compound  symmetry  theory  result
MgCrF4  #15  r2SCAN+U  first moment of the normalized magnesium partial phonon density of states 338 1/cm; first moment of the normalized chromium partial phonon density of states 234 1/cm; first moment of the normalized fluorine partial phonon density of states 302 1/cm
Bi2O2Se  #15  r2SCAN+rVV10  first moment of the normalized bismuth partial phonon density of states 91 1/cm; first moment of the normalized oxygen partial phonon density of states 337 1/cm; first moment of the normalized selenium partial phonon density of states 109 1/cm
Sr4As2O  I4/mmm  r2SCAN+rVV10  first moment of the normalized strontium partial phonon density of states 112 1/cm; first moment of the normalized arsenic partial phonon density of states 118 1/cm; first moment of the normalized oxygen partial phonon density of states 313 1/cm
MgFeV(P2O7)2  #1  r2SCAN+U  first moment of the normalized magnesium partial phonon density of states 298 1/cm; first moment of the normalized iron partial phonon density of states 250 1/cm; first moment of the normalized vanadium partial phonon density of states 301 1/cm; first moment of the normalized phosphorus partial phonon density of states 643 1/cm; first moment of the normalized oxygen partial phonon density of states 526 1/cm
NiCu7  #225  r²SCAN  first moment of the normalized nickel partial phonon density of states 191 1/cm; first moment of the normalized copper partial phonon density of states 178 1/cm
FeSn(BO3)2  P-1  r2SCAN+U  first moment of the normalized iron partial phonon density of states 198 1/cm; first moment of the normalized tin partial phonon density of states 207 1/cm; first moment of the normalized boron partial phonon density of states 901 1/cm; first moment of the normalized oxygen partial phonon density of states 525 1/cm
AuSbO3  #12  r²SCAN  phonon band centre 351 1/cm; first-moment Debye temperature 673 K; maximum phonon gap width Δω_max 86 1/cm; zero-point vibrational energy 65.2 meV/atom; gravimetric heat capacity at constant volume (298 K) 0.258 J/(g K)
Nb3Te2  I4/mmm  r2SCAN+rVV10  first moment of the normalized niobium partial phonon density of states 170 1/cm; first moment of the normalized tellurium partial phonon density of states 119 1/cm
NaAgZr2F11  P-1  r²SCAN  first moment of the normalized sodium partial phonon density of states 170 1/cm; first moment of the normalized silver partial phonon density of states 157 1/cm; first moment of the normalized zirconium partial phonon density of states 244 1/cm; first moment of the normalized fluorine partial phonon density of states 277 1/cm
FeRuO4  #109  r2SCAN+U  first moment of the normalized iron partial phonon density of states 230 1/cm; first moment of the normalized ruthenium partial phonon density of states 252 1/cm; first moment of the normalized oxygen partial phonon density of states 451 1/cm
CuCrP2S6  #14  r2SCAN+rVV10  first moment of the normalized copper partial phonon density of states 130 1/cm; first moment of the normalized chromium partial phonon density of states 221 1/cm; first moment of the normalized phosphorus partial phonon density of states 409 1/cm; first moment of the normalized sulfur partial phonon density of states 264 1/cm
Zn2GeSiAs4  #121  r²SCAN  phonon band centre 194 1/cm; first-moment Debye temperature 372 K; maximum phonon gap width Δω_max 83 1/cm; zero-point vibrational energy 36.1 meV/atom; gravimetric heat capacity at constant volume (298 K) 0.345 J/(g K)
Ca3MoN3  #63  r²SCAN  first moment of the normalized calcium partial phonon density of states 207 1/cm; first moment of the normalized molybdenum partial phonon density of states 216 1/cm; first moment of the normalized nitrogen partial phonon density of states 413 1/cm
AgBiCu2F8  #97  r²SCAN  first moment of the normalized silver partial phonon density of states 94 1/cm; first moment of the normalized bismuth partial phonon density of states 108 1/cm; first moment of the normalized copper partial phonon density of states 210 1/cm; first moment of the normalized fluorine partial phonon density of states 266 1/cm
TbIr2Ge2  #129  r²SCAN  first moment of the normalized terbium partial phonon density of states 84 1/cm; first moment of the normalized iridium partial phonon density of states 122 1/cm; first moment of the normalized germanium partial phonon density of states 202 1/cm
BaPtTe  #194  r2SCAN+rVV10  first moment of the normalized barium partial phonon density of states 86 1/cm; first moment of the normalized platinum partial phonon density of states 70 1/cm; first moment of the normalized tellurium partial phonon density of states 118 1/cm
BaCuF4  #36  r²SCAN  first moment of the normalized barium partial phonon density of states 94 1/cm; first moment of the normalized copper partial phonon density of states 221 1/cm; first moment of the normalized fluorine partial phonon density of states 254 1/cm
TlCu(SeO4)(OH)  #11  r2SCAN+rVV10  first moment of the normalized thallium partial phonon density of states 46 1/cm; first moment of the normalized copper partial phonon density of states 198 1/cm; first moment of the normalized hydrogen partial phonon density of states 1668 1/cm; first moment of the normalized selenium partial phonon density of states 323 1/cm; first moment of the normalized oxygen partial phonon density of states 428 1/cm
Ta2Ir2GaSb  #122  r²SCAN  first moment of the normalized tantalum partial phonon density of states 150 1/cm; first moment of the normalized iridium partial phonon density of states 149 1/cm; first moment of the normalized gallium partial phonon density of states 177 1/cm; first moment of the normalized antimony partial phonon density of states 174 1/cm
ordered Mg0.5Zn0.5Se  #62  r2SCAN+rVV10  first moment of the normalized magnesium partial phonon density of states 248 1/cm; first moment of the normalized zinc partial phonon density of states 140 1/cm; first moment of the normalized selenium partial phonon density of states 140 1/cm
BaSr4Fe5O15  #123  r2SCAN+U  first moment of the normalized barium partial phonon density of states 130 1/cm; first moment of the normalized strontium partial phonon density of states 133 1/cm; first moment of the normalized iron partial phonon density of states 273 1/cm; first moment of the normalized oxygen partial phonon density of states 325 1/cm
CaRh2  Fd-3m  r²SCAN  first moment of the normalized calcium partial phonon density of states 186 1/cm; first moment of the normalized rhodium partial phonon density of states 129 1/cm
TeSe2  #5  r2SCAN+rVV10  first moment of the normalized tellurium partial phonon density of states 96 1/cm; first moment of the normalized selenium partial phonon density of states 124 1/cm
ZnGeAs2  #115  r²SCAN  first moment of the normalized zinc partial phonon density of states 159 1/cm; first moment of the normalized germanium partial phonon density of states 184 1/cm; first moment of the normalized arsenic partial phonon density of states 180 1/cm
PdInTaO6  #102  r²SCAN  first moment of the normalized palladium partial phonon density of states 270 1/cm; first moment of the normalized indium partial phonon density of states 177 1/cm; first moment of the normalized tantalum partial phonon density of states 165 1/cm; first moment of the normalized oxygen partial phonon density of states 460 1/cm
GaGeSb  #164  r2SCAN+rVV10  first moment of the normalized gallium partial phonon density of states 169 1/cm; first moment of the normalized germanium partial phonon density of states 170 1/cm; first moment of the normalized antimony partial phonon density of states 132 1/cm
Cs2TcF6  #164  r²SCAN  first moment of the normalized cesium partial phonon density of states 64 1/cm; first moment of the normalized technetium partial phonon density of states 261 1/cm; first moment of the normalized fluorine partial phonon density of states 279 1/cm
Li5Pt2H9  #140  r²SCAN  first moment of the normalized lithium partial phonon density of states 276 1/cm; first moment of the normalized platinum partial phonon density of states 98 1/cm; first moment of the normalized hydrogen partial phonon density of states 1070 1/cm
Cu2ZnO4  #227  r²SCAN  first moment of the normalized copper partial phonon density of states 265 1/cm; first moment of the normalized zinc partial phonon density of states 186 1/cm; first moment of the normalized oxygen partial phonon density of states 459 1/cm
ordered Mg0.75Hg0.25S  #215  r²SCAN  first moment of the normalized magnesium partial phonon density of states 257 1/cm; first moment of the normalized mercury partial phonon density of states 58 1/cm; first moment of the normalized sulfur partial phonon density of states 238 1/cm
CuSnSbS4  #74  r²SCAN  phonon band centre 172 1/cm; first-moment Debye temperature 331 K; maximum phonon gap width Δω_max 0 1/cm; zero-point vibrational energy 32.1 meV/atom; gravimetric heat capacity at constant volume (298 K) 0.377 J/(g K)
Ba3MgPt2O9  #164  r²SCAN  phonon band centre 281 1/cm; first-moment Debye temperature 539 K; maximum phonon gap width Δω_max 158 1/cm; zero-point vibrational energy 52.3 meV/atom; gravimetric heat capacity at constant volume (298 K) 0.322 J/(g K)